Calculated properties

Crystal & Symmetry & Case & Method & Remark & Result \\
\hline
triclinic PCl$_2$Br & No. 1 & at the lattice parameters of AsCl$_2$Br & r²SCAN+D3(BJ) & - & lowest ω$_{opt}$(Γ) (< 0 if imaginary) 46.06 cm⁻¹ \\
cubic ThFe$_{12}$O$_{20}$ & No. 196 & - & r²SCAN+U & - & stabilization energy of the most stable spin configuration found, collinear or not, relative to the trial's own configuration 7.3 meV per magnetic atom; energy gain of noncollinear order at fixed geometry 10.9 meV per magnetic atom; ∠(S$_i$, S$_j$) for the closest spins that are neither parallel nor antiparallel 115 degrees; noncollinear stabilization energy relative to the most stable collinear configuration 6.6 meV per magnetic atom; stabilisation energy of non-coplanar magnetic order with respect to the lowest-energy planar or collinear order 4.5 meV per magnetic atom; ΔE = E(FM) − E(lowest order, noncollinear included) 317 meV per magnetic atom \\
CsMnO4 & Pnma & - & r2SCAN & - & density of states effective mass for electrons 7.9 m₀; 300 K effective density of conduction-band states N$_C$ 5.6e+20 cm^-3; splitting between the lowest and second-lowest conduction bands 0.00 eV; m$_h$* 15 m₀; effective hole mass for density of states calculations 18 m₀; hole effective density of states (Nv) at 300 K 2e+21 cm^-3 \\
film of SiO$_2$(001) [P4$_1$2$_1$2] on NaI(100) [Fm$\bar{3}$m] & - & - & r²SCAN+rVV10 with HSE06 band edges & - & VBM of SiO$_2$ relative to NaI -2.77 eV; CBM of SiO$_2$ relative to NaI 0.32 eV \\
InGa4N2As3 & R3m & at 6 GPa & PET-OMAD-S (machine-learned potential) & - & lowest ω$_{opt}$(Γ) (< 0 if imaginary) 28.04 cm⁻¹ \\
double perovskite TaInSr$_2$O$_6$ & - & interstitial H atom, at the allowed chemical potentials that minimize its formation energy & r²SCAN with HSE06 band edges & - & E$_{form}$ at the VBM (q = +1) -1.78 eV; E$_{form}$ at the VBM (q = -1) 6.78 eV \\
orthorhombic V$_3$MgO$_7$ & No. 62 & - & derived from the RPA on the spins' coupling (on r²SCAN+U's orbitals) & too small to rank the orders & E$_{FM}$ − E$_{AFM}$ for the lowest antiparallel configuration (RPA) 2.6 meV per magnetic atom \\
orthorhombic GaCo$_5$Sc$_{12}$ & No. 71 & - & r2SCAN & - & 11 component of the elastic stiffness tensor in Voigt notation 139 GPa; 12 component of the elastic stiffness tensor in Voigt notation 49.0 GPa; 13 component of the elastic stiffness tensor in Voigt notation 53.3 GPa; 22 component of the elastic stiffness tensor in Voigt notation 115 GPa; 23 component of the elastic stiffness tensor in Voigt notation 43.9 GPa; 33 component of the elastic stiffness tensor in Voigt notation 135 GPa \\